Calculated properties

At the PET-MAD-S 1.6 (machine-learned potential) level, BaLaCuSe$_3$ (Cmcm, no. 63) shows a minimum optical phonon frequency ω$_{min}$ at the Γ point (imaginary modes negative) of 43.85 1/cm.
According to PBEsol, BiFeO$_3$ (Pm, no. 6) (remark: not the ground state) has a minimum optical phonon frequency ω$_{min}$ at the Γ point (imaginary modes negative) of 76.48 1/cm.
At the r2SCAN level, LaAuSe$_2$ (C2/m, no. 12) (-1% biaxial strain in the (001) plane) shows a minimum optical phonon frequency ω$_{min}$ at the Γ point (imaginary modes negative) of 41.89 1/cm, a mean electronic dielectric constant ε$_∞$ of 7.058 and a polarization-averaged long-wavelength refractive index of 2.657.
According to HSE06, Mn$_3$Pb (P6$_3$/mmc, no. 194) (remark: doubtful) has a minimum optical phonon frequency ω$_{min}$ at the Γ point (imaginary modes negative) of 66.47 1/cm.
According to PBEsol, In$_2$Al$_2$NP$_3$ (Pmm2, no. 25) (+3% uniaxial strain along [010]) has a minimum optical phonon frequency ω$_{min}$ at the Γ point (imaginary modes negative) of 68.66 1/cm.
According to PET-OMat-S (machine-learned potential), NiGa2Al6 (P-62m) has a minimum optical phonon frequency ω$_{min}$ at the Γ point (imaginary modes negative) of 86.86 1/cm.
According to r2SCAN, Ca$_2$FeCo$_3$Si$_2$P$_2$ (C2, no. 5) (+2.4% biaxial strain in the (001) plane) has a minimum optical phonon frequency ω$_{min}$ at the Γ point (imaginary modes negative) of 162.7 1/cm.
According to PET-OMAD-S (machine-learned potential), Ni$_2$AuSn (Fm-3m, no. 225) has a minimum optical phonon frequency ω$_{min}$ at the Γ point (imaginary modes negative) of 138.1 1/cm.
At the GFN1-xTB (tight binding) level, B$_4$P$_3$Sb (P3m1, no. 156) shows a minimum optical phonon frequency ω$_{min}$ at the Γ point (imaginary modes negative) of 88.81 1/cm.
According to r2SCAN, MgIn$_2$SnAs$_4$ (I-42m, no. 121) (+1.5% biaxial strain in the (001) plane, other dimensions held) has a minimum optical phonon frequency ω$_{min}$ at the Γ point (imaginary modes negative) of 63.96 1/cm.
According to PET-MAD-S 1.6 (machine-learned potential), Ti$_6$Ga$_2$C (P4/mmm, no. 123) (+1% uniaxial strain along [001]) has a minimum optical phonon frequency ω$_{min}$ at the Γ point (imaginary modes negative) of 123.6 1/cm.
According to PBEsol, GdAgGa$_2$Al (I-4m2, no. 119) has a minimum optical phonon frequency ω$_{min}$ at the Γ point (imaginary modes negative) of 68.97 1/cm.
At the PBEsol level, Ta$_2$Nb$_2$Pt (Cm, no. 8) shows a minimum optical phonon frequency ω$_{min}$ at the Γ point (imaginary modes negative) of 105.2 1/cm.
According to PET-OMat-S (machine-learned potential), TiNi$_2$Si$_2$ (P4/mbm, no. 127) has a minimum optical phonon frequency ω$_{min}$ at the Γ point (imaginary modes negative) of 97.77 1/cm.
At the PET-MAD-S 1.6 (machine-learned potential) level, Rb2VSeCl5 (I4mm) shows a minimum optical phonon frequency ω$_{min}$ at the Γ point (imaginary modes negative) of 46.99 1/cm.
According to PET-OMAD-S (machine-learned potential), scheelite-type CaMoO$_4$ has a minimum optical phonon frequency ω$_{min}$ at the Γ point (imaginary modes negative) of 104.1 1/cm.
According to PBEsol, PbTe (P6$_3$/mmc, no. 194) (+2.4% biaxial strain in the (11-20) plane, other dimensions held) has a minimum optical phonon frequency ω$_{min}$ at the Γ point (imaginary modes negative) of -35.74 1/cm.
According to PBEsol, Pd$_5$Ag$_3$ (Cmmm, no. 65) has a minimum optical phonon frequency ω$_{min}$ at the Γ point (imaginary modes negative) of 92.78 1/cm.
At the r2SCAN level, LaHS$_2$ (P2$_1$/m, no. 11) shows a minimum optical phonon frequency ω$_{min}$ at the Γ point (imaginary modes negative) of 71.04 1/cm, a mean electronic dielectric constant ε$_∞$ of 5.026 and a polarization-averaged long-wavelength refractive index of 2.242.
According to SevenNet-l3i5 (machine-learned potential), ordered Au$_2$Te$_{0.5}$Se$_{2.5}$ (I4/m, no. 87) (on the lattice of Ag4TeSe5) has a minimum optical phonon frequency ω$_{min}$ at the Γ point (imaginary modes negative) of -54.24 1/cm.
At the PET-OMAD-S (machine-learned potential) level, ZrVW$_4$ (F-43m, no. 216) shows a minimum optical phonon frequency ω$_{min}$ at the Γ point (imaginary modes negative) of 130.2 1/cm.
According to HSE06, Ag$_4$Si (Im-3m, no. 229) has a minimum optical phonon frequency ω$_{min}$ at the Γ point (imaginary modes negative) of -41.24 1/cm.
According to r2SCAN, Zr$_3$Bi$_2$ (R-3m, no. 166) has a minimum optical phonon frequency ω$_{min}$ at the Γ point (imaginary modes negative) of 36.47 1/cm.
According to HSE06, Cd$_3$Zn$_3$S$_2$Te$_4$ (Cm, no. 8) (+1% biaxial strain in the (001) plane) has a minimum optical phonon frequency ω$_{min}$ at the Γ point (imaginary modes negative) of 27.97 1/cm.